Simulation summary

La2Rh4AgSn3 (P-4m2, #115) | r2SCAN meta-GGA | reflectance at 450 nm: 53 % | reflectance at 550 nm: 52 % | reflectance at 633 nm: 54 % | reflectance at 650 nm: 53 %
D03-ordered triiron aluminide, Ti_Al defect, 1 in 8 | SCAN+rVV10 (remark: doubtful: it includes the strain energy of another functional's geometry) | substitution energy: -0.08 eV
Bi7TiV8O32 (P1, #1) | r2SCAN meta-GGA | G: 36 GPa | Young modulus: 92 GPa
MgInVO4 (P4122, #91), at 300 K | r2SCAN+U | frequency below which phonons contribute 50% of κL in 100 nm grains: 91 1/cm | frequency below which phonons contribute 90% of κL in 100 nm grains: 242 1/cm
antiperovskite Co3InN, gap: HSE06, wavelength: 365, period: 100, width: 30, height: 150 | an index that was given by hand (remark: with an index that was given by hand) | 365 nm extinction ratio as a wire-grid polarizer: 22.3 dB | transmittance of the wire-grid polariser at a wavelength of 365 nm: 65 % | 365 nm refractive index (RI) of the film: 1.90 | imaginary refractive index k of the film at 365 nm: 2.37
CoNi4Pd3 (I4/mmm, #139) | r2SCAN meta-GGA | partial DOS of Co 3d states at EF per eV and Co atom: 0.86 | partial DOS of Ni 3d states at EF per eV and Ni atom: 1.30 | partial DOS of Pd 4d states at EF per eV and Pd atom: 0.45
hexagonal TaSi2(0001)/orthorhombic FeP2(010) stack | r2SCAN+rVV10 (remark: this method failed a lab check: work of separation) | work of interfacial separation: 2.73 J m-2
LaPdCuZn (R3m) | GGA-PBEsol | density of electronic states g(E) within roughly 0.2 eV on either side of the Fermi level: 0.604 states/eV per atom | ⟨vF⟩: 4.898 10⁵ m/s
potassium hypochromate (K3CrO4) (Fmm2, #42) | r2SCAN+U | 3p orbital population per K atom (occupied states): 5.9 | mean energy of the filled potassium 3p states measured from the valence band edge: -14.20 eV | 3d orbital population per Cr atom (occupied states): 3.9 | mean energy of the filled chromium 3d states measured from the valence band edge: -4.86 eV | 2p orbital population per O atom (occupied states): 5.0 | mean energy of the filled oxygen 2p states measured from the valence band edge: -3.76 eV
ITZO glass (Sn:Zn:In = 58:30:12) | r2SCAN+rVV10 (remark: a learned potential made the glass) | density ρ: 6.435 g/cm^3 | Young modulus: 115.904 GPa | average cation coordination number: 5.382 | mean bond distance: 2.064 Å | energy of formation ΔEf: -1.720 eV per atom
Ba2RhP (Amm2) | r2SCAN+rVV10 | imaginary part of the dielectric constant due to interband transitions at 3 eV: 9.5 | imaginary part of the dielectric constant due to interband transitions at 5 eV: 7.5
Sr2CaO3 (P-3m1), +1% biaxial strain in the (0001) plane | HSE06 hybrid DFT | calculated minimum direct band gap: 5.038 eV
Mg2Al2Se3Te2 (P-3m1), sheet, 1 layer | r2SCAN+D4 | cleavage energy Ecl: 0.19 J m-2
K2SrPuO4 (P2/m, #10) | r2SCAN meta-GGA | Pu-projected spin moment magnitude from a calculation with spin-orbit coupling: 3.36 μB
Y2Au5F21 (P2/c, #13) | r2SCAN meta-GGA | average QTAIM charge of Y: 2.46 e | average QTAIM charge of Au: 1.59 e | average QTAIM charge of F: -0.61 e
Ca2ThSi8O20 (I422, #97) | r2SCAN meta-GGA (remark: without LO-TO splitting) | ω_max(Γ): 1204 1/cm
Fe2F5·2H2O (C2/c, #15) | r2SCAN+U | incompressibility: 59 GPa
NaScSiO4 (Pnma) | r2SCAN meta-GGA | E above hull: 0.0 meV per atom | cohesion energy: 6.19 eV per atom | density ρ: 3.25 g/cm^3
Sc3Ni8Al (R3m, #160) | r2SCAN meta-GGA | G: 63.6 GPa | Young modulus: 169 GPa | Poisson's ratio ν: 0.33 | density ρ: 6.73 g/cm^3 | bulk modulus −V(∂P/∂V): 162 GPa | universal anisotropy index A^U: 0.36
NiFeO(PO4) (Pnma, #62) | r2SCAN+U | electric field gradient Vzz at P: -1.04 ×10²¹ V/m² | P quadrupolar asymmetry parameter ηQ: 0.31
VFeRhPt (Pmmm, #47) | r2SCAN meta-GGA | stiffness matrix element C44: 190 GPa | stiffness matrix element C55: 157 GPa | stiffness matrix element C66: 147 GPa
As2Se2S (R3m, #160) | r2SCAN+rVV10 | density ρ: 5.10 g/cm^3
DyPdSb (P63mc, #186) | r2SCAN meta-GGA (remark: 4f moments left out) | total magnetic moment per atom: 0.00 μB per atom
Li4MnTaO6 (C2, #5) | r2SCAN+U | E above hull: 32 meV per atom | density ρ: 5.40 g/cm^3 | energy of formation including the spin-orbit interaction: -2.549 eV per atom